* La4PdPt3 [Pmm2]: r²SCAN minimum La–Pt interatomic distance 3.02 Å, minimum Pd–Pt interatomic distance 3.02 Å
* ScZr2FeCu2Al3 [Amm2]: r²SCAN minimum Cu–Al interatomic distance 2.48 Å, minimum Fe–Al interatomic distance 2.57 Å, minimum Zr–Fe interatomic distance 2.67 Å, minimum Sc–Fe interatomic distance 2.69 Å
* La12Co6Au [Im-3]: r²SCAN nearest-neighbour Co–Co distance 2.28 Å, minimum La–Co interatomic distance 2.77 Å, minimum La–Au interatomic distance 3.66 Å
* Rb3AgCu2Cl8 [C2/m]: r2SCAN+U+rVV10 minimum Cu–Cl interatomic distance 2.16 Å, minimum Ag–Cl interatomic distance 2.50 Å, minimum Rb–Cl interatomic distance 3.14 Å
* PtSn5Se4 [I4/mmm]: r2SCAN+rVV10 minimum Pt–Sn interatomic distance 2.67 Å, minimum Sn–Se interatomic distance 2.89 Å
* Sc2RuGa [P4/mmm]: r²SCAN minimum Sc–Ga interatomic distance 2.82 Å, minimum Sc–Ru interatomic distance 2.82 Å
* α-BaV2(P2O7)2: r2SCAN+U minimum P–O interatomic distance 1.51 Å, minimum V–O interatomic distance 1.95 Å, minimum Ba–O interatomic distance 2.81 Å
* CsGdO2 [R-3m]: r²SCAN minimum Gd–O interatomic distance 2.37 Å, minimum Cs–O interatomic distance 3.09 Å